{"compound": "tetragonal Na₃RuH₇", "space_group": "P4₂/mnm", "system": "holes", "method": "r²SCAN+SOC", "remark": "The holes are so heavy that they may hop rather than move in bands, which the calculation assumes", "300 K Seebeck coefficient when doped to 1e+18 carriers per cubic centimeter [μV/K]": 838, "300 K Seebeck coefficient when doped to 1e+19 carriers per cubic centimeter [μV/K]": 640, "300 K Seebeck coefficient when doped to 1e+20 carriers per cubic centimeter [μV/K]": 441, "300 K Seebeck coefficient when doped to 1e+21 carriers per cubic centimeter [μV/K]": 242}
{"compound": "monoclinic Nb₃Sb(PO₄)₆", "space_group": "Pc", "method": "r²SCAN", "Sb-site V_zz [×10²¹ V/m²]": -3.56, "EFG asymmetry parameter η at the Sb site": 0.53, "unsigned quadrupole coupling constant (QCC) of Sb [MHz]": 46.7, "highest NQR transition frequency for Sb [MHz]": 13.3}